Computed values

1. SnSb2Te3 (space group #156): r²SCAN+rVV10 crystal density 6.42 g/cc, ΔE vs. competing phases 5 meV/atom, cohesive energy (E_coh) 2.92 eV atom⁻¹, N(EF) 0.02 per eV per atom